First-principles data

Q: What does r2SCAN+rVV10 give for AgCl₆GdRb₂ [Fm-3m]?
A: The formation energy from the elements is -2.14 eV/atom.

Task: estimate the r²SCAN result for Cu2AuSiS4 [I-42m].
Answer: formation energy from the elements -0.41 eV/atom

Q: What does r2SCAN+rVV10 give for Cl₆CuMgRb [C2]?
A: The formation energy from the elements is -1.49 eV/atom.

Q: What does r2SCAN+rVV10 give for C15H17AgN2O2S [P-1]?
A: The formation energy from the elements is -0.12 eV/atom.

Task: estimate the r2SCAN+rVV10 result for C₁₄H₂₀N₄S [P2₁].
Answer: formation energy from the elements -0.06 eV/atom

Experimentally, PrOCl (P4/nmm) has a formation enthalpy of -242 kcal/mol, or -3.5 eV/atom (298 K).
Q: What does r2SCAN+rVV10 give for PbFCl-type PrOCl [P4/nmm]?
A: The formation energy from the elements is -3.44 eV/atom.

As measured, Re2O7 (P212121) has a formation enthalpy of -1240.1 kJ/mol (298 K).
Q: What does HSE give for perrhenic anhydride (Re₂O₇) [P2₁2₁2₁] (remark: it relaxed far from the starting structure)?
A: The formation energy from the elements is -1.45 eV/atom.

Task: estimate the r²SCAN result for Lu₅Ni₂Pb [I4/mcm].
Answer: formation energy from the elements -0.42 eV/atom

In the lab, Mg3(AsO4)2 (phase not stated) shows a formation enthalpy of -712.6 kcal/mol, or -2.377 eV/atom (single crystal).
Task: estimate the r²SCAN result for Mg3(AsO4)2 [P21/c].
Answer: formation energy from the elements -2.23 eV/atom

Task: estimate the r2SCANh result for As₄GeSi₄ [I-4].
Answer: formation energy from the elements -0.05 eV/atom

As measured, TaN (phase not stated) has a formation enthalpy of -243.3 kJ/mol (298 K).
Task: estimate the GGA-PBEsol result for δ-TaN [Fm-3m].
Answer: formation energy from the elements -1.05 eV/atom

Task: estimate the r2SCAN+rVV10 result for Cu₂F₂O [Fddd].
Answer: formation energy from the elements -1.34 eV/atom

Task: estimate the PET-OMat-S (machine-learned potential) result for La₂Pd₄Sb₃Sc [P-4m2].
Answer: formation energy from the elements -0.95 eV/atom

Q: What does r2SCAN+U give for Cr₂NbO₂₄P₆V₃ [P1]?
A: The formation energy from the elements is -2.52 eV/atom.

Q: What does r²SCAN give for Y6BeI12 [R-3]?
A: The formation energy from the elements is -1.40 eV/atom.

Task: estimate the SevenNet-0 (machine-learned potential) result for K2PbTa2O7 [I4/mmm].
Answer: formation energy from the elements -2.42 eV/atom

Task: estimate the r²SCAN result for Mg2Pd3Bi2 [R3m].
Answer: formation energy from the elements -0.47 eV/atom

Task: estimate the GGA-PBEsol result for MoNb₅Sn₂ [P-4m2].
Answer: formation energy from the elements -0.22 eV/atom

Q: What does r²SCAN give for Cu2In3Sn2 [C2/m]?
A: The formation energy from the elements is 0.09 eV/atom.

Q: What does AM05 give for Au₃Y₄Zn [P4/mmm]?
A: The formation energy from the elements is -0.72 eV/atom.

Task: estimate the r²SCAN result for N₅Sc₃TiZr [R3m].
Answer: formation energy from the elements -2.09 eV/atom

Q: What does GGA-PBEsol give for Sc2TiGeO7 [Cm]?
A: The formation energy from the elements is -3.01 eV/atom.

Task: estimate the r²SCAN result for Na2NpF8 [I4/mmm].
Answer: formation energy from the elements -3.15 eV/atom

Q: What does SevenNet-0 (machine-learned potential) give for Sc₃SeTe [P2₁/m]?
A: The formation energy from the elements is -1.12 eV/atom.

Q: What does LDA give for CdInO₄Sc [Imma]?
A: The formation energy from the elements is -2.46 eV/atom.

Task: estimate the r²SCAN result for Au₂Mn₃Pd₃ [Cmmm].
Answer: formation energy from the elements -0.44 eV/atom

Task: estimate the r2SCAN+U result for BiNiCrO5 [P-1].
Answer: formation energy from the elements -1.54 eV/atom

Q: What does r2SCAN+D3(BJ) give for C₂H₉N₄O₄Sb [Cc]?
A: The formation energy from the elements is -0.66 eV/atom.

Q: What does MACE-MPA-0 (machine-learned potential) give for BN₃Zn₃ [P4/mmm]?
A: The formation energy from the elements is -0.02 eV/atom.

Task: estimate the r2SCAN+rVV10 result for ordered EuI₁.₅Br₀.₅ [P3m1].
Answer: formation energy from the elements -1.95 eV/atom

Q: What does r2SCAN+U give for YCr(PO4)2 [P-3m1]?
A: The formation energy from the elements is -2.83 eV/atom.

Task: estimate the LDA result for ordered GeS₀.₂₅Se₀.₅Te₀.₂₅ [Pm] (remark: doubtful: it includes the strain energy of another functional's geometry).
Answer: formation energy from the elements -0.17 eV/atom